First-principles data

When Pt₂Ca₃Ge₂ [Pbcm, orthorhombic] is calculated with r2SCAN, the E_hull is 0.0 meV per atom, the cohesive energy per atom is 4.61 eV/atom, the DOS at EF is 0.36 per eV per atom, the Sommerfeld parameter γ from the bare DOS at EF is 6.02 mJ/(mol K²), the density ρ is 7.10 g/cc and the ΔEf with SOC is -0.966 eV/atom. We ran r2SCAN on Pd₁₄MnHf [P4/mmm, tetragonal] and found that its E_hull is 22 meV per atom, its cohesive energy per atom is 4.52 eV/atom, its DOS at EF is 0.86 per eV per atom, its Sommerfeld parameter γ from the bare DOS at EF is 32.3 mJ/(mol K²), its density ρ is 11.79 g/cc and its ΔEf with SOC is -0.330 eV/atom. We ran r2SCAN on Sc5Sb2P [Pnma] and found that its E_hull is 0.0 meV per atom, its cohesive energy per atom is 4.71 eV/atom, its DOS at EF is 0.66 per eV per atom, its Sommerfeld parameter γ from the bare DOS at EF is 12.40 mJ/(mol K²), its density ρ is 4.80 g/cc and its ΔEf with SOC is -1.129 eV/atom. When WFeRu2 [P4/mmm] is calculated with r2SCAN, the E_hull is 104 meV per atom, the cohesive energy per atom is 6.24 eV/atom, the DOS at EF is 0.68 per eV per atom, the Sommerfeld parameter γ from the bare DOS at EF is 6.44 mJ/(mol K²), the density ρ is 13.39 g/cc and the ΔEf with SOC is 0.075 eV/atom. When Ta₃AgS₆ [P6₃/mcm, hexagonal] is calculated with r2SCAN, the E_hull is 8 meV per atom, the cohesive energy per atom is 5.53 eV/atom, the DOS at EF is 0.46 per eV per atom, the Sommerfeld parameter γ from the bare DOS at EF is 10.8 mJ/(mol K²), the density ρ is 7.06 g/cc and the ΔEf with SOC is -1.085 eV/atom. We ran r2SCAN on ScCo4Al3 [P4/mmm] and found that its E_hull is 16 meV per atom, its cohesive energy per atom is 4.68 eV/atom, its DOS at EF is 0.18 per eV per atom, its Sommerfeld parameter γ from the bare DOS at EF is 3.44 mJ/(mol K²) and its density ρ is 6.08 g/cc. We ran r2SCAN on Pt₅Pd [P4/mmm, tetragonal] and found that its E_hull is 13 meV per atom, its cohesive energy per atom is 5.42 eV/atom, its DOS at EF is 1.69 per eV per atom, its Sommerfeld parameter γ from the bare DOS at EF is 23.82 mJ/(mol K²), its density ρ is 19.66 g/cc and its ΔEf with SOC is -0.008 eV/atom. We ran r2SCAN on InAg₃La₂ [Fmmm, orthorhombic] and found that its E_hull is 42 meV per atom, its cohesive energy per atom is 3.53 eV/atom, its DOS at EF is 0.75 per eV per atom, its Sommerfeld parameter γ from the bare DOS at EF is 10.56 mJ/(mol K²) and its density ρ is 7.85 g/cc. We ran r2SCAN on Au5In4Sn [I4/m] and found that its E_hull is 63 meV per atom, its cohesive energy per atom is 3.19 eV/atom, its DOS at EF is 0.35 per eV per atom, its Sommerfeld parameter γ from the bare DOS at EF is 8.2 mJ/(mol K²), its density ρ is 11.31 g/cc and its ΔEf with SOC is -0.185 eV/atom. When LaAuGa3 [Cmcm] is calculated with r2SCAN, the E_hull is 0.0 meV per atom, the cohesive energy per atom is 3.90 eV/atom, the DOS at EF is 0.36 per eV per atom, the Sommerfeld parameter γ from the bare DOS at EF is 4.25 mJ/(mol K²), the density ρ is 8.83 g/cc and the ΔEf with SOC is -0.740 eV/atom. When RhMnTeO₆ [P3̄1c, trigonal] is calculated with r²SCAN+U, the E_hull is 33 meV per atom, the DOS at EF is 0.34 per eV per atom, the Sommerfeld parameter γ from the bare DOS at EF is 7.20 mJ/(mol K²), the density ρ is 6.21 g/cc and the ΔEf with SOC is -1.337 eV/atom. When Pd₂BaSi₄ [I4/mmm, tetragonal] is calculated with r2SCAN, the E_hull is 95 meV per atom, the cohesive energy per atom is 4.59 eV/atom, the DOS at EF is 0.55 per eV per atom, the Sommerfeld parameter γ from the bare DOS at EF is 9.03 mJ/(mol K²) and the density ρ is 5.15 g/cc. When Ir₂Ni₄NbTa [Amm2, orthorhombic] is calculated with r2SCAN, the E_hull is 15 meV per atom, the cohesive energy per atom is 6.36 eV/atom, the DOS at EF is 0.32 per eV per atom, the Sommerfeld parameter γ from the bare DOS at EF is 6.00 mJ/(mol K²), the density ρ is 14.12 g/cc and the ΔEf with SOC is -0.454 eV/atom. We ran r2SCAN on MgYCa [P4/nmm, tetragonal] and found that its E_hull is 26 meV per atom, its cohesive energy per atom is 2.69 eV/atom, its DOS at EF is 0.88 per eV per atom, its Sommerfeld parameter γ from the bare DOS at EF is 6.24 mJ/(mol K²) and its density ρ is 2.60 g/cc. We ran r2SCAN on Ga₈Ru₃Y₃ [Immm, orthorhombic] and found that its E_hull is 47 meV per atom, its cohesive energy per atom is 4.45 eV/atom, its DOS at EF is 0.43 per eV per atom, its Sommerfeld parameter γ from the bare DOS at EF is 14.1 mJ/(mol K²) and its density ρ is 7.43 g/cc. We ran r2SCAN on HfZr3P4 [Pm-3m] and found that its E_hull is 57 meV per atom, its cohesive energy per atom is 6.09 eV/atom, its DOS at EF is 0.45 per eV per atom, its Sommerfeld parameter γ from the bare DOS at EF is 8.40 mJ/(mol K²), its density ρ is 6.52 g/cc and its ΔEf with SOC is -1.471 eV/atom. When AgPd₃Sr₂Ge₄ [P4̄m2, tetragonal] is calculated with r2SCAN, the E_hull is 43 meV per atom, the cohesive energy per atom is 4.02 eV/atom, the DOS at EF is 0.46 per eV per atom, the Sommerfeld parameter γ from the bare DOS at EF is 10.8 mJ/(mol K²) and the density ρ is 7.35 g/cc. When Ca4Ni3Bi8 [P-4m2] is calculated with r²SCAN+rVV10, the E_hull is 66 meV per atom, the cohesive energy per atom is 3.38 eV/atom, the DOS at EF is 0.60 per eV per atom, the Sommerfeld parameter γ from the bare DOS at EF is 21.1 mJ/(mol K²), the density ρ is 8.45 g/cc and the ΔEf with SOC is -0.435 eV/atom. We ran r2SCAN on AlNi₂Gd₂ [Immm, orthorhombic] and found that its E_hull is 0.0 meV per atom, its cohesive energy per atom is 4.65 eV/atom, its DOS at EF is 0.71 per eV per atom, its Sommerfeld parameter γ from the bare DOS at EF is 8.35 mJ/(mol K²) and its density ρ is 8.05 g/cc. We ran r2SCAN on VMo [Cmmm] and found that its E_hull is 27 meV per atom, its cohesive energy per atom is 5.25 eV/atom, its DOS at EF is 0.82 per eV per atom, its Sommerfeld parameter γ from the bare DOS at EF is 3.88 mJ/(mol K²) and its density ρ is 8.47 g/cc. When Zr3Au2Al4 [C2/m] is calculated with r2SCAN, the E_hull is 50 meV per atom, the cohesive energy per atom is 4.89 eV/atom, the DOS at EF is 0.45 per eV per atom, the Sommerfeld parameter γ from the bare DOS at EF is 9.63 mJ/(mol K²), the density ρ is 7.82 g/cc and the ΔEf with SOC is -0.656 eV/atom. When Ga₅Ni₂Sc₄ [P2/m, monoclinic] is calculated with r2SCAN, the E_hull is 109 meV per atom, the cohesive energy per atom is 4.19 eV/atom, the DOS at EF is 0.53 per eV per atom, the Sommerfeld parameter γ from the bare DOS at EF is 13.6 mJ/(mol K²) and the density ρ is 5.70 g/cc. When RuTbAsO [P4/nmm, tetragonal] is calculated with r2SCAN, the E_hull is 0.0 meV per atom, the DOS at EF is 0.23 per eV per atom, the Sommerfeld parameter γ from the bare DOS at EF is 2.20 mJ/(mol K²) and the density ρ is 8.88 g/cc. When Pt₅YGe₂ [Immm, orthorhombic] is calculated with r2SCAN, the E_hull is 58 meV per atom, the cohesive energy per atom is 5.77 eV/atom, the DOS at EF is 0.49 per eV per atom, the Sommerfeld parameter γ from the bare DOS at EF is 9.12 mJ/(mol K²), the density ρ is 14.6 g/cc and the ΔEf with SOC is -0.702 eV/atom.